Calculated properties

According to PET-OMat-S (machine-learned potential), Ti7W5 (space group Cmmm) (remark: without LO-TO splitting) has a maximum zone-center phonon frequency (no LO-TO splitting) of 250 cm-1. According to PBEsol, ZrV2N (space group Cmmm) (remark: without LO-TO splitting) has a maximum zone-center phonon frequency (no LO-TO splitting) of 640 cm-1.